Computed values

defect chalcopyrite HgGa2S4 (space group I-4); DFT (PBEsol); cell volume V 310.7 Å³; number of formula units Z 2
ordered NbAs₀.₅P₀.₅ (space group #44); DFT (PBEsol); cell volume V (8 atoms) 130.9 Å³